Computed values

hexagonal TiNi7 (P-6m2) by DFT-r2SCAN -> electron occupation of the 3d subshell per titanium atom 3.0, DOS-weighted average of E − EF over occupied Ti 3d states -2.86 eV, electron occupation of the 3d subshell per nickel atom 8.8, DOS-weighted average of E − EF over occupied Ni 3d states -2.17 eV